Computed values

formula & space group & method & calculated band gap [eV] \\
\hline
C12H11NO2S & No. 2 & HSE & 3.16 \\